Computed values

VTeSe4 (C2/m), Sb substituting for Te, 1 in 6; r2SCAN+D3(BJ); near-Fermi-level density of states (DOS, window half-width ≈ 0.4 eV) 0.305 states/eV per atom; spin polarisation near the Fermi level 40.44 %; net magnetic moment of the simulation cell (spin only) 7.276 Bohr magnetons; largest single-site spin moment (m$_{max}$) 1.613 Bohr magnetons
SnRb$_{2}$Cl$_{6}$ (Fm-3m, #225), positive charge carriers (holes); r2SCAN+SOC; thermopower S with 1e+18 carriers/cm³ at 600 K 791 μV/K; thermopower S with 1e+19 carriers/cm³ at 600 K 592 μV/K; thermopower S with 1e+20 carriers/cm³ at 600 K 394 μV/K; thermopower S with 1e+21 carriers/cm³ at 600 K 198 μV/K
Y$_{2}$LaGe$_{4}$ (112) surface (Immm, #71); r2SCAN; surface energy γ 0.84 J m-2
ordered Hf$_{0.75}$Zr$_{0.25}$S$_{2}$ (R-3m, #166); r2SCAN+rVV10; unsigned quadrupole coupling constant (QCC) of Zr 1.11 MHz; highest nuclear quadrupole resonance frequency of zirconium 0.332 MHz
VTi$_{4}$Ge$_{3}$ (P-31m, #162); r2SCAN; magnetic moment per atom 0.07 μB/atom
Al$_{2}$BP$_{3}$ (P3m1, #156), +3% uniaxial strain along [0001], other dimensions held; WC; strain energy E$_{s}$ 11.17 meV atom⁻¹; uniaxial stress (tension positive) 6.655 GPa
Rh$_{4}$MnGe$_{2}$ (R-3m, #166); r2SCAN; avg. Bader vol. (Mn) 9.3 Å3; avg. Bader vol. (Rh) 16.8 Å3; avg. Bader vol. (Ge) 12.6 Å3
VRbSe$_{2}$ (Fddd, #70); r2SCAN+rVV10; lattice vibrational free energy at 50 K 25 meV atom⁻¹; lattice vibrational free energy at 100 K 17 meV atom⁻¹; lattice vibrational free energy at 200 K -10 meV atom⁻¹; lattice vibrational free energy at 298 K -48 meV atom⁻¹; lattice vibrational free energy at 600 K -209 meV atom⁻¹; lattice vibrational free energy at 1000 K -482 meV atom⁻¹
Ir$_{2}$ScSiB (I4mm, #107); r2SCAN; real permittivity ε′ at 633 nm 6.4; absorptive part ε$_{2}$ of the complex permittivity for 633 nm light 12
Ti$_{4}$GeC$_{2}$Se (P-6m2, #187); PET-MAD-S 1.6 (machine-learned potential); heat of formation -1.06 eV/atom
In$_{3}$Pd$_{4}$MgSr$_{2}$ (P-4m2, #115); r2SCAN; Bader partial charge averaged over Sr sites 1.42 e; Bader partial charge averaged over Mg sites 1.43 e; Bader partial charge averaged over Pd sites -1.19 e; Bader partial charge averaged over In sites 0.16 e
PaMnGe$_{2}$O$_{8}$ (I-4m2, #119); r2SCAN+U; number of electrons in occupied 3d states per Mn atom 4.9; normalized first moment of the occupied Mn 3d projected density of states about E$_{F}$ -3.17 eV; number of electrons in occupied 6d states per Pa atom 1.6; normalized first moment of the occupied Pa 6d projected density of states about E$_{F}$ -3.39 eV; number of electrons in occupied 5f states per Pa atom 1.4; normalized first moment of the occupied Pa 5f projected density of states about E$_{F}$ -2.11 eV
Al$_{12}$Cu$_{7}$Ba$_{2}$ (P-6, #174); r2SCAN; mean atomic volume 17.2 Å3/atom
dolomite CaMgC$_{2}$O$_{6}$ (R-3, #148), positive charge carriers (holes); HSE06+SOC (remark: The holes are so heavy that they may hop rather than move in bands, which the calculation assumes); maximum power factor divided by relaxation time at 300 K 32 ×10¹⁰ W/(m K² s); maximum power factor divided by relaxation time at 600 K 37 ×10¹⁰ W/(m K² s); maximum power factor divided by relaxation time at 900 K 37 ×10¹⁰ W/(m K² s)
Cu$_{3}$CsO$_{2}$ (P-3m1, #164); r2SCAN, of the electrons alone, at long wavelengths; Δn 0.557; index of refraction (n) 2.121
Pt$_{2}$La$_{4}$I$_{3}$ (P-3m1, #164); r2SCAN+rVV10; number of electrons in occupied 5d states per La atom 2.0; normalized first moment of the occupied La 5d projected density of states about E$_{F}$ -2.79 eV; number of electrons in occupied 4f states per La atom 0.2; normalized first moment of the occupied La 4f projected density of states about E$_{F}$ -2.77 eV; number of electrons in occupied 5d states per Pt atom 8.8; normalized first moment of the occupied Pt 5d projected density of states about E$_{F}$ -3.92 eV